Simulation summary

At the r2SCAN meta-GGA level, Ta in Im-3m shows a volume of the unit cell of 36.32 Å³, a number of atoms in the cell of 2 and a volume per atom of 18.16 Å³. At the r2SCAN meta-GGA level, Co3F8 in Cmmm shows a volume of the unit cell (Z = 2) of 262.7 Å³. At the PET-OMat-S (machine-learned potential) level, herzenbergite (SnS) shows a volume of the unit cell of 205.5 Å³ and a number of formula units Z of 4. At the r2SCAN meta-GGA level, SrO in P6_3/mmc shows a volume of the unit cell (4 atoms) of 67.66 Å³ and a volume per atom of 16.91 Å³. According to r2SCAN meta-GGA, NbGe in Cmcm has a volume of the unit cell (24 atoms) of 415.2 Å³ and a volume per atom of 17.30 Å³. According to LAK, rutile TiO2 has a volume of the unit cell (Z = 2) of 63.66 Å³. According to r2SCAN meta-GGA, Nb4Ta2CN2 in C2 has a volume of the unit cell of 244.6 Å³, a number of atoms in the cell of 18 and a volume per atom of 13.59 Å³. At the r²SCAN+rVV10 level, PtOsLa4Br2 in P2/m shows a volume of the unit cell of 237.3 Å³ and a number of atoms in the cell of 8. At the r²SCAN+rVV10 level, InGe2S in P-3m1 shows a volume of the unit cell of 197.0 Å³ and a number of formula units Z of 2. At the r²SCAN+D4 level, HfTe2 in P-3c1 shows a volume of the unit cell (42 atoms) of 1400 Å³. At the DFT (PBEsol) level, Ta10AgAu in C2/m shows a volume of the unit cell (Z = 2) of 418.8 Å³ and a volume per atom of 17.45 Å³. According to r2SCAN meta-GGA, ScAuS2 in R-3m has a volume of the unit cell (hexagonal axes, 12 atoms) of 273.0 Å³ and a volume per atom of 22.75 Å³.